Within DFT (r2SCAN), monoclinic CuSn2As3 [Cc] is found to have a total spin moment of 0.00 μB/formula unit.
Mo5B4C [P-4m2] was studied in DFT (r2SCAN), where its total spin moment equals 0.00 μB/formula unit.
Within DFT-PBE, IrPtBe2 [Fm-3m] is found to have a total spin moment of 0.00 μB/formula unit.
tetragonal AgCuZnSiTe4 [I-4] was studied in HSE06+D3, where its total spin moment equals 0.00 μB/formula unit.
hexagonal Cr2Pt2N [P63/mmc] was studied in DFT-PBEsol, where its total spin moment equals 0.00 μB/formula unit.
Within DFT-PBEsol, tetragonal Rb2NiBr5 [I4mm] is found to have a total spin moment of 1.00 μB/formula unit.
tetragonal Sn2CrTe2F2 [P-4m2] was studied in DFT (r2SCAN) (remark: not the ground state), where its total spin moment equals 0.00 μB/formula unit.
tetragonal Nd4Pt3Ga16 [P4/mmm] was studied in DFT (r2SCAN) (remark: 4f moments left out), where its total spin moment equals 0.00 μB/formula unit.